DFT results

1. InBr2Cl (C2, monoclinic): r²SCAN+rVV10 E_form -1.2 eV/atom
2. Na4Pd(PO4)2 (C2/m, monoclinic): r²SCAN E_form -2.1 eV/atom
3. HfNiGe (F-43m): r²SCAN E_form -0.8 eV/atom
4. RbInBiH (P3m1, trigonal): rev-vdW-DF2 E_form -0.2 eV/atom
5. BaIrZn2Ga (P4/mmm, tetragonal): r²SCAN E_form -0.5 eV/atom
6. Sr3CaPt (C2/c, monoclinic): r²SCAN+rVV10 E_form -0.4 eV/atom
7. BiCl3 (R-3c, rhombohedral): r²SCAN E_form -1.1 eV/atom; vs experimental value: BiCl3 (phase not stated): formation enthalpy = -379.1 kJ/mol (298 K)
8. PbMoCl6 (C2/c, monoclinic): r²SCAN+U+rVV10 E_form -1.2 eV/atom
9. TiBr3 (P-1): r²SCAN+U+rVV10 E_form -1.4 eV/atom; vs experimental value: TiBr3 (phase not stated): formation enthalpy = -1.426 eV/atom (298.15 K)
10. MoWSe4 (P-6m2): rVV10 E_form -0.5 eV/atom
11. Pt7Hf6SnS28 (R-3, rhombohedral): r²SCAN+rVV10 E_form -1.0 eV/atom
12. W2MoSe3STe2 (Cm, monoclinic): PET-OMAD-S+D3(BJ) (machine-learned potential) E_form -0.5 eV/atom
13. SnReSe4 (C2/m, monoclinic): r²SCAN (remark: doubtful: it includes the strain energy of another functional's geometry) E_form -0.3 eV/atom
14. LiFe2F6 (P4_2/mnm, tetragonal): r²SCAN+U E_form -2.7 eV/atom
15. C16H28N2S2Zn (C2, monoclinic): r²SCAN (remark: doubtful: it includes the strain energy of another functional's geometry) E_form -0.2 eV/atom
16. SrSnS2 (R-3m, rhombohedral): r²SCAN E_form -1.4 eV/atom
17. RhAl2Cu2 (P4/m, tetragonal), 1/1 superlattice: MACE-MPA-0 (machine-learned potential) (remark: doubtful: it relaxed to a cell whose proportions differ from the given one's by over 8%) E_form -0.4 eV/atom
18. Yb2Si2O7 (C2/m, monoclinic): r²SCAN E_form -3.3 eV/atom
19. K2NbI4Br2 (C2/m): r²SCAN+rVV10 E_form -1.2 eV/atom
20. Ho6FeBi2 (P-62m, hexagonal): r²SCAN+rVV10 E_form -0.5 eV/atom
21. ThCuAsSe (P3m1): r²SCAN E_form -1.2 eV/atom
22. RbTlHfSe3 (P2_1/m, monoclinic): r²SCAN+rVV10 E_form -1.3 eV/atom
23. InSc3O6 (Cm, monoclinic): r²SCAN E_form -3.3 eV/atom